Simulation summary

| Crystal | Space group | System | Functional | Remark | Result |
|---|---|---|---|---|---|
| C₆H₈Mn₃O₁₀P₂ | P2₁/c | - | r2SCAN+rVV10 | - | Curie temp. 9.0 K; mean-field transition temperature TMF 50 K; Curie-Weiss temperature θCW -77 K; spin-wave bandwidth 6.9 meV |
| KGdP₄O₁₂ | C2/c | - | r2SCAN | - | 3p orbital population per K atom (occupied states) 6.0; occupied K 3p band centre relative to the VBM -11.09 eV; 5d orbital population per Gd atom (occupied states) 1.1; occupied Gd 5d band centre relative to the VBM -3.61 eV; 4f orbital population per Gd atom (occupied states) 7.0; occupied Gd 4f band centre relative to the VBM -2.04 eV |
| LaHfGe₃ | P6₃/mmc | - | r2SCAN | - | absorption cross section per particle volume (C_abs/V) for a small sphere immersed in water, 400 to 700 nm 12 μm²/μm³; absorption cross section per particle volume (C_abs/V) for a small sphere immersed in water, 700 to 1350 nm 4.3 μm²/μm³ |
| CsTlBr2 | R-3m | - | r2SCAN+rVV10 shifted to the HSE06 gap | - | refractive index at 589 nm (E ⊥ c) 1.92; nc(589 nm) 1.90 |
| Y2Au2GeSi | P-6m2 | - | HSE06 | - | calculated band gap Eg 0.0 eV |
| WRh | P4/nmm | - | r2SCAN | - | formation energy 0.0 eV per atom |
| BaAg₂SiF₈ | P2/m | - | r2SCAN | - | energy separation between the two highest valence bands 0.34 eV |
| Au₅Si | Cm | - | r2SCAN | - | Au 5d partial density of states at the Fermi level per eV per Au atom 0.077; Si 3p partial density of states at the Fermi level per eV per Si atom 0.27 |
| CaNiAl₃ | I4mm | - | r2SCAN | - | absorption cross section per particle volume (C_abs/V) for a small sphere immersed in water, 400 to 700 nm 19 μm²/μm³; absorption cross section per particle volume (C_abs/V) for a small sphere immersed in water, 700 to 1350 nm 4.8 μm²/μm³ |
| RbTlFe₂Br₈ | P-1 | - | r2SCAN+U+rVV10 | - | conduction-band density-of-states effective mass 9.1 m_0; electron effective density of states (Nc) at 300 K 6.8e+20 per cm³; CB1–CB2 separation within the CBM spin channel 0.00 eV; effective hole mass 4.0 m_0; hole density-of-states effective mass 5.3 m_0; valence band effective density of states Nv at 300 K 3e+20 per cm³ |
| HgIn4Sb4S | R3m | +1% uniaxial strain along [1-100] | CHGNet 0.3.0 (machine-learned potential) | - | strain energy Es -0.167 meV/atom; stress along the uniaxial loading direction (positive for tension) 0.069 GPa |
| Na₂SnSe₃ | C2/m | - | r2SCAN+rVV10 | - | average Bader charge of Na 0.85 e; average Bader charge of Sn 1.42 e; average Bader charge of Se -1.04 e |
| TaN(11-20) [P-6m2] covered by TaS₂(0001) | - | - | r2SCAN+rVV10 | - | interface separation energy 2.10 J/m²; smallest cross-interface atomic separation 2.41 Å; contact potential Vc 1.47 eV |
| MgTe₂O₅(010) covered by CaMg₂N₂(0001) | - | - | r2SCAN+rVV10 | - | interface separation energy 1.14 J/m²; smallest cross-interface atomic separation 2.03 Å; interface dipole Δ -0.55 eV |
| WGe2 | I4/mmm | - | PET-OMAD-S (machine-learned potential) | - | minimum optical phonon frequency ω_min at the Γ point (imaginary modes negative) 166.8 cm⁻¹ |
| Ag₂GaAlO₄ | P-3m1 | Ag-on-Ga antisite (Ag_Ga), reservoirs: phases into which the host would decompose | r2SCAN with HSE06 band edges | - | formation energy in the 0 charge state with the Fermi level at the valence band maximum 2.24 eV; formation energy in the -1 charge state with the Fermi level at the valence band maximum 4.03 eV; formation energy in the -2 charge state with the Fermi level at the valence band maximum 6.57 eV |
| AlTaO₄ | I4₁/a | - | r2SCAN | - | Al root mean square displacement (1D RMSD) at 0 K 0.043 Å; Ta root mean square displacement (1D RMSD) at 0 K 0.026 Å; O root mean square displacement (1D RMSD) at 0 K 0.051 Å |
| HoN(100) covered by Ti₃Al(10-10) | - | - | r2SCAN+rVV10 | - | smallest cross-interface atomic separation 1.95 Å; interface dipole Δ 0.800 eV |
| TiAg₃Au₁₂ | P4/mmm | - | r2SCAN | - | magnetic moment 0.0 μB/atom |
| Ba6Bi3O2 | I4/mmm | - | r2SCAN+rVV10 | - | C11 46.7 GPa; C12 34.0 GPa; C13 22.1 GPa; C33 60.5 GPa; C44 12.6 GPa; C66 26.4 GPa |
| MgTaPtAu | P4mm | 1:1 superlattice | OFR2 | - | mean atomic volume 16 Å³/atom |
| CuRhS2 | P3m1 | (01-12) surface | r2SCAN | - | E_surf 0.7 J/m² |
| Y₂PdGa | P4/mmm | - | r2SCAN | - | Y 4d partial density of states at the Fermi level per eV per Y atom 0.61; Pd 4d partial density of states at the Fermi level per eV per Pd atom 0.21; Ga 4s partial density of states at the Fermi level per eV per Ga atom 0.031; Ga 4p partial density of states at the Fermi level per eV per Ga atom 0.50 |
| SbOF₃ | P4₂/mnm | - | r2SCAN+rVV10 shifted to the HSE06 gap | - | long-wavelength index of refraction 1.60; high-frequency relative permittivity 2.57; RI at 589 nm 1.62; optical birefringence (λ → ∞) 0.076; Δn(589 nm) 0.079; Abbe number (νd) 47 |
| SrNi₂Cu | R3m | - | r2SCAN | - | Sr 4d partial density of states at the Fermi level per eV per Sr atom 0.21; Ni 3d partial density of states at the Fermi level per eV per Ni atom 0.66; Cu 3d partial density of states at the Fermi level per eV per Cu atom 0.12 |
| CaMg₃Ti₄O₁₂ | R3 | - | r2SCAN | - | shear modulus μ 85 GPa; Young modulus 218 GPa |
| ordered AuSe₀.₅S₀.₅ | Cm | T/K = 600 | r2SCAN+rVV10 | - | wavenumber below which vibrational modes carry 50% of the heat current 40 cm⁻¹; wavenumber below which vibrational modes carry 90% of the heat current 101 cm⁻¹ |
| a-Zn₀.₇₉Ge₀.₂₁O₁.₂₁ | - | - | r2SCAN+rVV10 | a learned potential made the glass | Cahill-Pohl minimum thermal conductivity at 300 K 0.92 W m⁻¹ K⁻¹; high-temperature limit of the Cahill-Pohl minimum thermal conductivity 1.0 W m⁻¹ K⁻¹; vL 4.89 km s⁻¹; transverse sound velocity 2.46 km s⁻¹ |
| Ba₂CaF₈ | C2/m | - | r2SCAN | - | 5p orbital population per Ba atom (occupied states) 5.9; EF-referenced center of mass of the occupied Ba 5p partial DOS -8.67 eV; 2p orbital population per F atom (occupied states) 5.6; EF-referenced center of mass of the occupied F 2p partial DOS -1.77 eV |
| Sc2Nb4Al3C3 | C2/c | - | r2SCAN | metallic, and in good metals electrons carry most of the heat | Pugh's ductility index (B/G) 1.51; vl 7.31 km s⁻¹; shear wave velocity 4.33 km s⁻¹; average speed of sound 4.80 km s⁻¹; Debye temperature 574 K; amorphous limit of the lattice thermal conductivity 1.4 W m⁻¹ K⁻¹ |
| CaGd₂O₄ | Pnma | - | r2SCAN | - | magnetic moment 0.0 μB/atom |
| Ag₂PbPuBr₈ | P-1 | - | r2SCAN+rVV10 | - | hull distance 33 meV/atom; cohesive energy 3.12 eV per atom; ρ 5.80 g/cm^3; formation energy E_f calculated with spin–orbit coupling (SOC) -1.021 eV per atom |